Simulation summary

[r2SCAN] amorphous SiO2/largely crystalline HfO2 carrying 3.6×10¹⁴ cations/cm² of U oxide as a layer (remark: a learned potential made the glass; this method failed its lab check): ΔVT = -0.295 V, thickness increase = 2.065 Å, energy relative to the crystalline oxide, normalised per cation = 0.389 eV